First-principles data

ScH (space group P-3m1) was studied in phonons alone in PBEsol, at 300 K, where its electronic mean free path ℓ at T = 300 K equals 6.8 nm.
InScZnO4(11-20) (space group R3m) (8.5 Å slab) was studied in SevenNet-0 (machine-learned potential), where its γ_surf equals 0.97 J/m^2.